Q: What does r²SCAN give for Lu₂Mo₄O₁₅ (No. 14)?
A: The electron effective mass for density of states calculations is 3.4 mₑ, the effective density of states in the conduction band at 300 K is 1.6e+20 per cm³, the CB1–CB2 separation is 0.03 eV, the effective mass of a hole (m*h) is 15 mₑ, the valence band DOS mass is 16 mₑ and the effective valence band density of states (300 K) is 1.7e+21 per cm³.